Computed values

silver tetrathioarsenate (Ag₃AsS₄) (No. 121) | GGA-PBEsol | shear modulus (Hill average): 14.26 GPa | Young's modulus (Hill average): 39.86 GPa | elastic constant C11: 77.26 GPa | elastic constant C12: 58.41 GPa | elastic constant C13: 59.19 GPa
Zr3Zn (Pmmm) | HISS | calculated band gap: 0.00 eV
Ti4FeSi (P4/mcc) | r²SCAN | states at the Fermi level: 0.65 per eV per atom
SnZnSi₂O₆ (No. 146) | rev-vdW-DF2 (remark: doubtful: two programs disagree under rev-vdW-DF2) | calculated band gap: 2.63 eV
kagome Fe₃Sn₂ | r²SCAN | density: 8.21 g/cm³
MnP-type chromium monoarsenide | BEEF-vdW | bulk modulus: 70 GPa
Mg7MnV6O14 (R-3) | r2SCAN+U | bulk modulus: 173 GPa
MgHg₄S₂Se₃ (No. 160), constrained to the MgCd₄S₂Se₃ lattice | r²SCAN | mean distance to the nearest neighbour: 2.572 Å | mean distance from the Hg site to its 4 nearest neighbours: 2.618 Å
Ca3PbBr6Cl2 (C2/m) | r2SCAN+rVV10 | energy above hull: 36 meV/atom | cohesive energy: 3.85 eV/atom | density: 3.85 g/cm³ | formation energy with spin-orbit coupling: -2.054 eV/atom
CsAgNpS₃ (No. 63), T/K = 300 | r2SCAN+rVV10 | frequency below which heat is carried in 100 nm grains (50%): 50 cm-1 | frequency below which heat is carried in 100 nm grains (90%): 108 cm-1
Pd₂Cu₃Au₃ (No. 10) | r²SCAN | density of states within about 0.2 eV of the Fermi level: 0.406 states/eV per atom
SrCa(SO₄)₂ (No. 164) | HSE | electronic permittivity: 2.34 | refractive index: 1.53 | birefringence: 0.015 | reflectance below the gap: 0.044 | electronic polarisability: 13.1 Å³ per formula unit